Simulation summary

compound & symmetry & theory & result \\
\hline
Ca3AgGa3Sn2 & P-62m & r²SCAN & field gradient Vzz (Ca) -1.16 ×10²¹ V/m²; field gradient's asymmetry (Ca) 0.68; quadrupole coupling size (Ca) 1.14 MHz; highest NQR line (Ca) 0.233 MHz; field gradient Vzz (Ag) -3.65 ×10²¹ V/m²; field gradient's asymmetry (Ag) 0.00 \\
Cs3TaCl7 (cesium tantalum chloride) & P4/mbm, no. 127 & r2SCAN+rVV10 & field gradient Vzz (Ta) 29.4 ×10²¹ V/m²; field gradient's asymmetry (Ta) 0.06; quadrupole coupling size (Ta) 2253 MHz; highest NQR line (Ta) 483 MHz \\
GdAg2InO4 (gadolinium silver indium oxide) & P-3m1, no. 164 & r²SCAN & field gradient Vzz (Ag) -20.2 ×10²¹ V/m²; field gradient's asymmetry (Ag) 0.00; field gradient Vzz (Gd) 16.3 ×10²¹ V/m²; field gradient's asymmetry (Gd) 0.00; quadrupole coupling size (Gd) 501 MHz; highest NQR line (Gd) 250 MHz \\
Ba6AuSn2 & P21/c & r²SCAN & field gradient Vzz (Sn) -6.30 ×10²¹ V/m²; field gradient's asymmetry (Sn) 0.69 \\
LaRh2Zn2B (lanthanum rhodium zinc boride) & P4/mmm, no. 123 & r²SCAN & field gradient Vzz (Zn) -4.75 ×10²¹ V/m²; field gradient's asymmetry (Zn) 0.00; quadrupole coupling size (Zn) 14.0 MHz; highest NQR line (Zn) 4.21 MHz; field gradient Vzz (B) 1.52 ×10²¹ V/m²; field gradient's asymmetry (B) 0.00 \\
Hf2Zr3 intermetallic & C2/c, no. 15 & r²SCAN & field gradient Vzz (Hf) 8.32 ×10²¹ V/m²; field gradient's asymmetry (Hf) 0.05; quadrupole coupling size (Hf) 678 MHz; highest NQR line (Hf) 145 MHz \\
NbRhPt2 intermetallic & P4/mmm, no. 123 & r²SCAN & field gradient Vzz (Nb) -0.28 ×10²¹ V/m²; field gradient's asymmetry (Nb) 0.00; quadrupole coupling size (Nb) 2.17 MHz; highest NQR line (Nb) 0.361 MHz; field gradient Vzz (Rh) -3.83 ×10²¹ V/m²; field gradient's asymmetry (Rh) 0.00 \\
CaNiCuZn intermetallic & R3m, no. 160 & r²SCAN & field gradient Vzz (Zn) 7.91 ×10²¹ V/m²; field gradient's asymmetry (Zn) 0.00; quadrupole coupling size (Zn) 23.3 MHz; highest NQR line (Zn) 7.00 MHz \\
CaCu6O8 (calcium copper oxide) & Fm-3m, no. 225 & r²SCAN & field gradient Vzz (Ca) 0.36 ×10²¹ V/m²; field gradient's asymmetry (Ca) 0.79; quadrupole coupling size (Ca) 0.357 MHz; highest NQR line (Ca) 0.071 MHz; field gradient Vzz (Cu) -1.76 ×10²¹ V/m²; field gradient's asymmetry (Cu) 0.63 \\
CsCeCl5 (cesium cerium chloride) & C2/c, no. 15 & r2SCAN+rVV10 & field gradient Vzz (Cs) -2.19 ×10²¹ V/m²; field gradient's asymmetry (Cs) 0.18; quadrupole coupling size (Cs) 0.181 MHz; highest NQR line (Cs) 0.039 MHz; field gradient Vzz (Ce) 19.0 ×10²¹ V/m²; field gradient's asymmetry (Ce) 0.45 \\
Ba4ZnGa intermetallic & P4/mmm, no. 123 & r2SCAN+rVV10 & field gradient Vzz (Ga) -2.52 ×10²¹ V/m²; field gradient's asymmetry (Ga) 0.00; quadrupole coupling size (Ga) 10.4 MHz; highest NQR line (Ga) 5.20 MHz \\
Ag2Zn3Al2 & C2/m & r²SCAN & field gradient Vzz (Ag) -4.11 ×10²¹ V/m²; field gradient's asymmetry (Ag) 0.07; field gradient Vzz (Al) -1.17 ×10²¹ V/m²; field gradient's asymmetry (Al) 0.59; quadrupole coupling size (Al) 4.14 MHz; highest NQR line (Al) 1.17 MHz \\
Hf6N (hafnium nitride) & P-31c, no. 163 & r²SCAN & field gradient Vzz (Hf) -21.5 ×10²¹ V/m²; field gradient's asymmetry (Hf) 0.30; quadrupole coupling size (Hf) 1748 MHz; highest NQR line (Hf) 371 MHz; field gradient Vzz (N) -0.24 ×10²¹ V/m²; field gradient's asymmetry (N) 0.00 \\
WNi12Ga3 intermetallic & P4/mmm, no. 123 & r²SCAN & field gradient Vzz (W) 4.92 ×10²¹ V/m²; field gradient's asymmetry (W) 0.00 \\
Y3GaS (yttrium gallium sulfide) & Cmcm, no. 63 & r2SCAN+rVV10 & field gradient Vzz (Ga) 3.45 ×10²¹ V/m²; field gradient's asymmetry (Ga) 0.23; quadrupole coupling size (Ga) 14.3 MHz; highest NQR line (Ga) 7.20 MHz; field gradient Vzz (S) -1.78 ×10²¹ V/m²; field gradient's asymmetry (S) 0.65 \\
YMgCo2Ge2 & P-3m1 & r²SCAN & field gradient Vzz (Y) -2.36 ×10²¹ V/m²; field gradient's asymmetry (Y) 0.00; field gradient Vzz (Mg) 1.26 ×10²¹ V/m²; field gradient's asymmetry (Mg) 0.00; quadrupole coupling size (Mg) 6.08 MHz; highest NQR line (Mg) 1.82 MHz \\
Pd2Cu intermetallic & I4/mmm, no. 139 & r²SCAN & field gradient Vzz (Pd) -1.95 ×10²¹ V/m²; field gradient's asymmetry (Pd) 0.00; quadrupole coupling size (Pd) 31.1 MHz; highest NQR line (Pd) 9.33 MHz; field gradient Vzz (Cu) -0.75 ×10²¹ V/m²; field gradient's asymmetry (Cu) 0.00 \\
Pb2GdAl3O8 (lead gadolinium aluminum oxide) & Pn-3m, no. 224 & r²SCAN & field gradient Vzz (Pb) -42.0 ×10²¹ V/m²; field gradient's asymmetry (Pb) 0.00; field gradient Vzz (Gd) -18.8 ×10²¹ V/m²; field gradient's asymmetry (Gd) 0.00; quadrupole coupling size (Gd) 579 MHz; highest NQR line (Gd) 289 MHz \\
ZrMn3Ni12 & P4/mmm & r²SCAN & field gradient Vzz (Zr) -0.09 ×10²¹ V/m²; field gradient's asymmetry (Zr) 0.00; quadrupole coupling size (Zr) 0.386 MHz; highest NQR line (Zr) 0.116 MHz \\
tricalcium uranate (Ca3UO6) & R-3, no. 148 & r²SCAN & field gradient Vzz (Ca) -2.39 ×10²¹ V/m²; field gradient's asymmetry (Ca) 0.31; quadrupole coupling size (Ca) 2.36 MHz; highest NQR line (Ca) 0.501 MHz \\
RbCuCl2 (rubidium copper chloride) & R-3m, no. 166 & r2SCAN+rVV10 & field gradient Vzz (Rb) 2.29 ×10²¹ V/m²; field gradient's asymmetry (Rb) 0.00; quadrupole coupling size (Rb) 7.39 MHz; highest NQR line (Rb) 3.70 MHz; field gradient Vzz (Cu) -8.70 ×10²¹ V/m²; field gradient's asymmetry (Cu) 0.00 \\
Pd6CuSb & C2/m & r²SCAN & field gradient Vzz (Cu) 0.84 ×10²¹ V/m²; field gradient's asymmetry (Cu) 0.54; quadrupole coupling size (Cu) 4.48 MHz; highest NQR line (Cu) 2.34 MHz; field gradient Vzz (Sb) -5.88 ×10²¹ V/m²; field gradient's asymmetry (Sb) 0.40 \\
Cs4AsH & C2/c, no. 15 & r2SCAN+rVV10 & field gradient Vzz (As) 5.83 ×10²¹ V/m²; field gradient's asymmetry (As) 0.18; quadrupole coupling size (As) 43.8 MHz; highest NQR line (As) 22.0 MHz; field gradient Vzz (H) 0.04 ×10²¹ V/m²; field gradient's asymmetry (H) 0.32 \\
Sr2PdAgN & P4/mmm & r²SCAN & field gradient Vzz (N) 1.93 ×10²¹ V/m²; field gradient's asymmetry (N) 0.00; quadrupole coupling size (N) 0.955 MHz; highest NQR line (N) 0.716 MHz \\
CaAu10Sn & Pmmm & r²SCAN & field gradient Vzz (Ca) 2.21 ×10²¹ V/m²; field gradient's asymmetry (Ca) 0.14; quadrupole coupling size (Ca) 2.18 MHz; highest NQR line (Ca) 0.465 MHz; field gradient Vzz (Sn) 8.75 ×10²¹ V/m²; field gradient's asymmetry (Sn) 0.25 \\
TaV2Pt intermetallic & P42/mmc, no. 131 & r²SCAN & field gradient Vzz (Ta) 17.7 ×10²¹ V/m²; field gradient's asymmetry (Ta) 0.00; quadrupole coupling size (Ta) 1356 MHz; highest NQR line (Ta) 291 MHz; field gradient Vzz (V) 1.85 ×10²¹ V/m²; field gradient's asymmetry (V) 0.90 \\
Sr2GaBr (strontium gallium bromide) & P21/m, no. 11 & r2SCAN+rVV10 & field gradient Vzz (Ga) -5.61 ×10²¹ V/m²; field gradient's asymmetry (Ga) 0.33; quadrupole coupling size (Ga) 23.2 MHz; highest NQR line (Ga) 11.8 MHz; field gradient Vzz (Br) -1.54 ×10²¹ V/m²; field gradient's asymmetry (Br) 0.40 \\
Ta2Se2S & P21/m, no. 11 & r²SCAN & field gradient Vzz (S) 2.24 ×10²¹ V/m²; field gradient's asymmetry (S) 0.78; quadrupole coupling size (S) 3.76 MHz; highest NQR line (S) 2.06 MHz \\
LaYRu4 & R3m & r²SCAN & field gradient Vzz (La) -0.41 ×10²¹ V/m²; field gradient's asymmetry (La) 0.00; quadrupole coupling size (La) 2.07 MHz; highest NQR line (La) 0.443 MHz; field gradient Vzz (Y) 0.22 ×10²¹ V/m²; field gradient's asymmetry (Y) 0.00 \\
TiIn intermetallic & Pmma, no. 51 & r²SCAN & field gradient Vzz (Ti) -2.11 ×10²¹ V/m²; field gradient's asymmetry (Ti) 0.23; quadrupole coupling size (Ti) 12.6 MHz; highest NQR line (Ti) 2.69 MHz; field gradient Vzz (In) -5.08 ×10²¹ V/m²; field gradient's asymmetry (In) 0.60 \\
RaMnCl5 (radium manganese chloride) & Cc, no. 9 & r2SCAN+U+rVV10 & field gradient Vzz (Ra) 8.10 ×10²¹ V/m²; field gradient's asymmetry (Ra) 0.98; field gradient Vzz (Mn) -0.96 ×10²¹ V/m²; field gradient's asymmetry (Mn) 0.86; quadrupole coupling size (Mn) 7.67 MHz; highest NQR line (Mn) 2.08 MHz \\
HfRh4Zn2Ge & P4/mmm & r²SCAN & field gradient Vzz (Hf) 1.47 ×10²¹ V/m²; field gradient's asymmetry (Hf) 0.00; quadrupole coupling size (Hf) 120 MHz; highest NQR line (Hf) 25.7 MHz; field gradient Vzz (Rh) -2.60 ×10²¹ V/m²; field gradient's asymmetry (Rh) 0.43 \\